Calculated properties

Formula, Symmetry, Theory, Calculated Eg^dir [eV], Median optical transition energy [eV]
cubic PbZrO3, "Pm-3m, No. 221", HSE06, 3.502, 7.506